{"compound": "weberite-type La3TaO7", "space_group": "Cmcm", "system": "O 1s, reference: IrO2, in space group 136", "method": "r2SCAN meta-GGA", "VBM-referenced binding energy (BE) [eV]": 527.62, "binding energy shift ΔEB [eV]": -2.38, "initial-state contribution to the core-level shift [eV]": -3.72, "core-hole screening contribution to the binding energy shift [eV]": 1.34}
{"compound": "monoclinic MnAu2Cl8", "space_group": "C2/c", "method": "r2SCAN+U+rVV10", "energy above hull (E_hull) [meV/atom]": 0.0, "theoretical density [g/cc]": 4.37, "formation energy with SOC [eV per atom]": -0.747}
{"compound": "infinite-layer SrCuO2", "space_group": "P4/mmm", "system": "-0.8% biaxial strain in the (001) plane", "method": "optPBE-vdW", "theoretical band-gap energy [eV]": 0.0, "observed": "unstrained SrCuO2 (phase not stated): optical gap = 1.8 eV"}
{"compound": "cubic Sc3FeN", "space_group": "Pm-3m", "method": "r2SCAN meta-GGA", "formation enthalpy [eV per atom]": -0.8}
{"compound": "trigonal RbKTeF6", "space_group": "P3", "method": "r2SCAN meta-GGA", "average Bader charge of Rb [e]": 0.92, "average Bader charge of K [e]": 0.91, "average Bader charge of Te [e]": 2.75, "average Bader charge of F [e]": -0.76}
{"compound": "monoclinic Zr3Au2Zn4", "space_group": "C2/m", "system": "(001) slab, 21.0 Å thin film", "method": "optB88-vdW", "electron work function [eV]": 3.9}
{"compound": "LaMg2Al10", "space_group": "Fmmm", "method": "r2SCAN meta-GGA", "average Bader volume of La [Å³]": 23.6, "average Bader volume of Mg [Å³]": 6.2, "average Bader volume of Al [Å³]": 20.7}
{"compound": "tetragonal PdIn2", "space_group": "I4/mcm", "method": "r2SCAN meta-GGA", "mean atomic volume [A^3/atom]": 20}